DFT results

compound  space group  theory  remark  result
BaNbNO2  P4mm  r2SCAN meta-GGA  -  volume of the conventional unit cell 73.29 Å³; number of formula units Z 1; volume per atom 14.66 Å³
C14 TiCr2  P63/mmc  r2SCAN+D3  -  cell volume V (12 atoms) 156.6 Å³; volume per atom 13.05 Å³
Ba8Ag2P  C2/m  r2SCAN meta-GGA  -  unit cell volume 1144 Å³; number of atoms in the cell 22
Rb5Ba4Ta4O16  Cmmm  r2SCAN+rVV10  -  cell volume V (Z = 2) 1095 Å³; volume per atom 18.88 Å³
Pd2Pt4Ge3  Amm2  SevenNet-l3i5 (machine-learned potential)  -  unit-cell volume 284.5 Å³; number of formula units Z 2
LiHgSi3B3O12  P-1  r2SCAN meta-GGA  -  unit-cell volume (Z = 2) 430.0 Å³
Be4SeO3  P-43m  PET-OMat-S (machine-learned potential)  -  cell volume (Z = 1) 74.88 Å³
Hf2Se  P6_3/mmc  HSE06 hybrid DFT  -  unit cell volume 125.2 Å³; number of formula units Z 2; volume per atom 20.86 Å³
Ga3AlN4  Pm  r2SCAN+D3(BJ)  -  volume of the conventional unit cell 88.64 Å³; number of formula units Z 1
Fe3Co3Pt2  Pmmm  DFT (PBEsol)  -  cell volume V (8 atoms) 96.74 Å³
Tl3InS2  C2/m  r2SCAN+rVV10  -  cell volume V (Z = 4) 685.9 Å³
NbVB2  P-1  PET-OMat-S (machine-learned potential)  -  unit cell volume 167.2 Å³; number of atoms in the cell 16
HgTl2PbBr4  C2/m  HSE06 hybrid DFT  -  unit cell volume (Z = 2) 587.0 Å³
Sc6In2BN  P4/mmm  DFT (PBEsol)  -  unit-cell volume 185.4 Å³; number of formula units Z 1
ScFeGe  P-62m  DFT-LDA  -  unit cell volume 128.9 Å³; number of atoms in the cell 9
SbTaC2  P6_3mc  DFT-LDA  doubtful: it relaxed to a cell whose proportions differ from the given one's by over 8%  volume of the unit cell (8 atoms) 140.4 Å³; volume per atom 17.55 Å³
Rb2TlScCl6  P4/mmm  PET-OMat-S (machine-learned potential)  -  unit cell volume 345.8 Å³; number of atoms in the cell 10
CuPt-ordered InGaP2  R3m  r2SCAN meta-GGA  -  conventional cell volume (hexagonal axes, 12 atoms) 275.5 Å³; volume per atom 22.95 Å³
Sc4GeSe2S  P2/m  r2SCAN meta-GGA  -  cell volume (Z = 1) 159.5 Å³; volume per atom 19.94 Å³
InGaMgO4  R3m  r2SCAN meta-GGA  -  unit cell volume (hexagonal axes) 244.6 Å³; number of formula units Z 3
Cu2SnO4  C2/m  MACE-MPA-0 (machine-learned potential)  -  volume of the unit cell 172.2 Å³; number of atoms in the cell 14; volume per atom 12.30 Å³
Cu5Zn3  Cmmm  r2SCAN meta-GGA  -  cell volume V 194.9 Å³; number of atoms in the cell 16
FePd7  Fm-3m  DFT (PBEsol)  -  cell volume V (32 atoms) 457.3 Å³
K2TaBiO6  Fm-3m  MACE-MPA-0 (machine-learned potential)  -  conventional cell volume 573.8 Å³; number of atoms in the cell 40